Computed values

At the SCAN+rVV10 level, HfZrS$_2$Se$_2$ in P1 shows a volume of the conventional unit cell of 143.5 Å³ and a number of formula units Z of 1. At the r2SCAN level, CdTa3B8 in P6/mmm (remark: doubtful) shows a volume of the conventional unit cell of 120.9 Å³ and a number of atoms in the cell of 12. According to LDA, Ga$_2$AlAsSb$_2$ in P3m1 has a volume of the conventional unit cell (6 atoms) of 156.9 Å³. According to PBEsol, indium antimonide-I has a volume of the conventional unit cell of 277.1 Å³ and a number of atoms in the cell of 8. At the PBEsol level, TaCoCu in Cmcm shows a volume of the conventional unit cell of 305.3 Å³ and a number of atoms in the cell of 24. At the BEEF-vdW level, Sr2ZnCdO2Se2 in Cm shows a volume of the conventional unit cell of 376.5 Å³, a number of formula units Z of 2 and a volume per atom of 23.53 Å³. According to r2SCAN, NpFeCoP$_2$ in I$\bar{4}$m2 has a volume of the conventional unit cell (Z = 2) of 146.9 Å³. According to PBEsol, HfMoTi$_2$O$_8$ in Cmmm has a volume of the conventional unit cell (24 atoms) of 266.6 Å³ and a volume per atom of 11.11 Å³.